Computed values

Te2Se [C2], temperature: 300
functional: Boltzmann equation in r²SCAN+rVV10
mean lattice thermal conductivity at 300 K by the Boltzmann equation in r2SCAN: 1.81 W/(m K)
lattice thermal conductivity in its worst direction at 300 K by the Boltzmann equation in r2SCAN: 1.02 W/(m K)
ratio of the best direction's lattice thermal conductivity to the worst's at 300 K by the Boltzmann equation in r2SCAN: 2.82
mean width of the phonons, as a share of their frequency, at 300 K by the Boltzmann equation in r2SCAN: 2.19 %
share of the lattice thermal conductivity that is tunnelling between modes at 300 K by the Boltzmann equation in r2SCAN: 2.06 %

ordered CdSb₀.₅As₀.₅ [P2₁/c, #14], temperature: 300
functional: Boltzmann equation in r²SCAN+rVV10
mean lattice thermal conductivity at 300 K by the Boltzmann equation in r2SCAN: 0.83 W/(m K)
lattice thermal conductivity in its worst direction at 300 K by the Boltzmann equation in r2SCAN: 0.70 W/(m K)
ratio of the best direction's lattice thermal conductivity to the worst's at 300 K by the Boltzmann equation in r2SCAN: 1.45
mean width of the phonons, as a share of their frequency, at 300 K by the Boltzmann equation in r2SCAN: 4.66 %
share of the lattice thermal conductivity that is tunnelling between modes at 300 K by the Boltzmann equation in r2SCAN: 15.99 %

MgSi₉C₉ [P3m1, #156], temperature: 300
functional: Boltzmann equation in r²SCAN
mean lattice thermal conductivity at 300 K by the Boltzmann equation in r2SCAN: 110.13 W/(m K)
lattice thermal conductivity in its worst direction at 300 K by the Boltzmann equation in r2SCAN: 51.16 W/(m K)
ratio of the best direction's lattice thermal conductivity to the worst's at 300 K by the Boltzmann equation in r2SCAN: 2.73
mean width of the phonons, as a share of their frequency, at 300 K by the Boltzmann equation in r2SCAN: 0.23 %
share of the lattice thermal conductivity that is tunnelling between modes at 300 K by the Boltzmann equation in r2SCAN: 0.21 %

HfMgS₃ [R3c, #161], temperature: 300
functional: Boltzmann equation in r²SCAN
mean lattice thermal conductivity at 300 K by the Boltzmann equation in r2SCAN: 3.63 W/(m K)
lattice thermal conductivity in r2SCAN at 300 K in the worst direction: 3.30 W/(m K)
ratio of the best direction's lattice thermal conductivity to the worst's at 300 K by the Boltzmann equation in r2SCAN: 1.33
mean width of the phonons, as a share of their frequency, at 300 K by the Boltzmann equation in r2SCAN: 2.49 %
share of the lattice thermal conductivity that is tunnelling between modes at 300 K by the Boltzmann equation in r2SCAN: 6.36 %

PdAsSe [Pbcn, #60], temperature: 300
functional: Boltzmann equation in r²SCAN+rVV10
mean lattice thermal conductivity at 300 K by the Boltzmann equation in r2SCAN: 11.29 W/(m K)
lattice thermal conductivity in its worst direction at 300 K by the Boltzmann equation in r2SCAN: 1.94 W/(m K)
ratio of the best direction's lattice thermal conductivity to the worst's at 300 K by the Boltzmann equation in r2SCAN: 9.16
mean width of the phonons, as a share of their frequency, at 300 K by the Boltzmann equation in r2SCAN: 0.58 %
share of the lattice thermal conductivity that is tunnelling between modes at 300 K by the Boltzmann equation in r2SCAN: 1.12 %

Cd₃Te₂Se [Cc, #9], temperature: 300
functional: Boltzmann equation in r²SCAN+rVV10
mean lattice thermal conductivity at 300 K by the Boltzmann equation in r2SCAN: 3.40 W/(m K)
lattice thermal conductivity in its worst direction at 300 K by the Boltzmann equation in r2SCAN: 3.05 W/(m K)
ratio of the best direction's lattice thermal conductivity to the worst's at 300 K by the Boltzmann equation in r2SCAN: 1.19
mean width of the phonons, as a share of their frequency, at 300 K by the Boltzmann equation in r2SCAN: 3.50 %
share of the lattice thermal conductivity that is tunnelling between modes at 300 K by the Boltzmann equation in r2SCAN: 4.45 %

Ca2BiF [Cmcm], temperature: 300
functional: Boltzmann equation in r²SCAN
mean lattice thermal conductivity at 300 K by the Boltzmann equation in r2SCAN: 1.68 W/(m K)
lattice thermal conductivity in its worst direction at 300 K by the Boltzmann equation in r2SCAN: 1.30 W/(m K)
ratio of the best direction's lattice thermal conductivity to the worst's at 300 K by the Boltzmann equation in r2SCAN: 1.61
mean width of the phonons, as a share of their frequency, at 300 K by the Boltzmann equation in r2SCAN: 5.30 %
share of the lattice thermal conductivity that is tunnelling between modes at 300 K by the Boltzmann equation in r2SCAN: 9.30 %

Ag₂LiRb₃Si₃Te₉ [P2₁3, #198], temperature: 300
functional: Boltzmann equation in r²SCAN+rVV10
mean lattice thermal conductivity at 300 K by the Boltzmann equation in r2SCAN: 0.17 W/(m K)
lattice thermal conductivity in its worst direction at 300 K by the Boltzmann equation in r2SCAN: 0.17 W/(m K)
ratio of the best direction's lattice thermal conductivity to the worst's at 300 K by the Boltzmann equation in r2SCAN: 1.00
mean width of the phonons, as a share of their frequency, in r2SCAN with dispersion forces at 300 K: 7.5 %
share of the lattice thermal conductivity that is tunnelling between modes in r2SCAN with dispersion forces at 300 K: 79 %